Computed values

compound & symmetry & system & method & remark & result \\
\hline
calcium aluminum gallium telluride (CaAlGaTe4) & Ama2, #40 & - & PET-OMat-S (machine-learned potential) & - & G_VRH 11.61 GPa; Young's modulus (Voigt–Reuss–Hill average) 30.02 GPa; maximum zone-centre vibrational frequency of the computational cell 319.5 cm^-1; E_mix (ref. CaAl2Te4 and CaGa2Te4, both Cccm) 0.518 meV per atom; ν (Hill average) 0.293; isotropic aggregate V_P 2.891 km/s \\
Y-Rh-Zn compound Y2Rh2Zn15 & R-3m, #166 & - & r²SCAN & - & nearest-neighbour spacing d(Zn–Zn) 2.51 Å; nearest-neighbour bond length d(Rh–Zn) 2.67 Å; nearest-neighbour bond length d(Y–Rh) 2.86 Å \\
Ti6ZnGa & Pm-3 & - & HSE & - & atomic volume 16.1 Å^3/atom \\
BiTa2O6F(011) surface & Imma, #74 & - & r²SCAN & - & surface energy per unit area 0.68 J m⁻² \\
Co-Ni-Rh compound Co2Ni6Rh & C2/m, #12 & - & r²SCAN & - & bulk modulus B 221 GPa \\
double perovskite Ba2TmNbO6 & - & Ba vacancy & r²SCAN with HSE06 band edges & further charges may be stable & zero-phonon line energy E_ZPL for capture of an electron by the defect with charge -1 3.86 eV; relaxation energy E_rel (electron capture, initial charge -1) 1.20 eV; avg. phonon energy (e⁻ capture at q = -1) 47 meV; lower limit of the Huang-Rhys parameter for electron capture at q = -1 25.2; classical ΔE_b for nonradiative electron capture at charge -1 1.47 eV; emission peak energy for radiative electron capture in charge state -1 2.66 eV \\
AgAlGeSe4 & I-4 & - & r²SCAN+rVV10 and r²SCAN & - & largest thickness-shear coupling k² 1.5 %; largest thin-film piezoelectric coefficient e_31,f 0.22 C/m²; maximum thin-film energy harvesting figure of merit 0.58 GPa \\
Ta-Fe compound TaFe2 & P6_3/mmc, #194 & - & r²SCAN & - & mean Ta on-site force constant 146 N/m; mean Fe on-site force constant 198 N/m \\
ordered ZnSe0.4Te0.6 & R3m, #160 & - & Stillinger-Weber (force field) & - & atomic volume 26.1 Å^3/atom \\
P63/mmc BN(0001) on monolayer GaSe & - & - & r²SCAN+rVV10 & this method missed its lab check & film's out-of-plane static permittivity 3.26 \\
Y-Rh-Ag compound Y3Rh2Ag & P4/mmm, #123 & +1.5% biaxial (001) strain at constant perpendicular cell length & GGA-PBEsol & - & calculated energy gap 0.00 eV \\
lithium indium oxide (LiInO2) & R-3m, #166 & - & r²SCAN & doubtful & directionally averaged hole effective mass (harmonic mean) 1.163 mₑ \\
Ba2Ca(BO3)2 & R-3m, #166 & - & r²SCAN & - & nearest-neighbour bond length d(B–O) 1.38 Å; nearest-neighbour bond length d(Ca–O) 2.31 Å; nearest-neighbour bond length d(Ba–O) 2.80 Å \\
AgCu2TeSe & P2_1/m, #11 & - & r²SCAN & - & stiffness matrix element C11 57.9 GPa; stiffness matrix element C12 33.5 GPa; stiffness matrix element C13 29.1 GPa; stiffness matrix element C22 71.8 GPa; stiffness matrix element C23 25.7 GPa; stiffness matrix element C33 74.6 GPa \\
C14H16FN5O3 & P-1 & - & r²SCAN+rVV10 & - & electric field gradient V_zz at F 27.9 ×10²¹ V/m²; (V_xx − V_yy)/V_zz at the F site 0.13 \\
rubidium lithium ytterbium fluoride (Rb2LiYbF6) & Fm-3m, #225 & - & r²SCAN & - & total magnetic moment per atom 0.10 μ_B/atom \\